Calculated properties

| Crystal | Space group | Functional | Remark | Calculated excess of the least direct gap over the band gap in TASK [eV] |
|---|---|---|---|---|
| hexagonal BeBON | #187 | TASK | - | 0.00 |
| monoclinic HfGe₂O₆ | #15 | TASK | - | 0.03 |
| holmium digermanate pyrochlore | - | TASK | 4f levels left out | 0.17 |
| trigonal barium zinc niobium oxide (Ba₃ZnNb₂O₉) | #164 | TASK | - | 0.23 |